Computed values

crystal & symmetry & system & method & remark & result \\
\hline
NaCdPO4 & Pnma & - & r2SCAN meta-GGA & - & enthalpy of formation -2.21 eV atom⁻¹ \\
trigonal MgO2H2(0001) with a hexagonal PtSb(10-10) overlayer & - & - & r2SCAN+rVV10 & this method failed a lab check: work of separation & interface separation energy 0.290 J m⁻² \\
Mg3Pd7As4 & C2/m & - & r2SCAN meta-GGA & - & g(E_F) 0.36 per eV per atom \\
cubic MgAl2O4(110) with a rhombohedral Pd20Te7(01-12) overlayer & - & - & r2SCAN+rVV10 & - & shortest nearest-neighbor distance across the interface 2.11 Å; interfacial dipole energy 0.23 eV \\
Sr3MnN3 & P63/m & - & r2SCAN meta-GGA & - & unsigned quadrupole coupling constant (QCC) of Mn 13.1 MHz; position of the highest-frequency peak in the manganese NQR spectrum 3.94 MHz; EFG V_zz (N) 0.90 ×10²¹ V/m²; asymmetry parameter of the electric field gradient at N 0.88; unsigned quadrupole coupling constant (QCC) of N 0.445 MHz; position of the highest-frequency peak in the nitrogen NQR spectrum 0.432 MHz \\
Li2PmCoH8 & P-3m1 & - & r2SCAN meta-GGA & - & m*_DOS (electrons) 1.4 m_e; effective density of states for electrons at T = 300 K 4.4e+19 cm^-3; ΔE to next CB 1.25 eV; hole effective mass 0.32 m_e; density of states effective mass of holes 0.56 m_e; effective density of states in the valence band at 300 K 1.1e+19 cm^-3 \\
PtAu3 & C2/m & -1.2% biaxial strain in the (001) plane & DFT (PBEsol) & - & density of states N(E) averaged over approximately E_F ± 0.2 eV 0.395 states/eV per atom; Fermi velocity averaged over the Fermi surface 7.842 10⁵ m/s; strain energy 1.753 meV per atom; mean biaxial stress (tension positive) -1.386 GPa \\
MnWCo3 & Cc & - & HSE06 hybrid DFT & doubtful: it includes the strain energy of another functional's geometry & enthalpy of formation 0.38 eV atom⁻¹ \\
sphalerite zinc monoselenide & - & vacancy–indium defect pair (VSe–InZn) & HSE06 hybrid DFT & - & (3+/1+) transition level above the valence band 0.30 eV; (3+/1+) transition level below the conduction band 2.11 eV; (1+/1-) transition level above the valence band 2.04 eV; (1+/1-) transition level below the conduction band 0.38 eV \\
largely disordered Sc3Ir on amorphous Al2O3 with 4.5 O/nm² between them & - & - & r2SCAN meta-GGA & a learned potential made the glass & work function of the separated electrode 3.153 eV \\
TiWNbC3 & P3m1 & - & r2SCAN+rVV10 & - & theoretical E_gap 0.00 eV \\
a-Hf0.4Al0.31Ta0.29O1.99 & - & - & r2SCAN meta-GGA & a learned potential made the glass & total dielectric constant (electronic + ionic) 15.571 \\
Gd2W4O15 & P21/c & - & r2SCAN+U & - & bulk modulus 48 GPa \\
Y3Se2S & P-3m1 & - & r2SCAN meta-GGA & - & nearest-neighbour Y–S distance 2.76 Å; nearest-neighbour Y–Se distance 2.87 Å \\
luzonite Cu3AsS4 & - & arsenic antisite on the sulfur site (AsS), in the growth that favours it most & r2SCAN with HSE06 band edges & further charges may be stable & defect formation enthalpy with the Fermi energy at midgap 1.71 eV \\
C8H3ClN3OS4 & Pna21 & - & r2SCAN+rVV10 & - & unsigned quadrupole coupling constant (QCC) of Cl 69.6 MHz; position of the highest-frequency peak in the chlorine NQR spectrum 34.8 MHz \\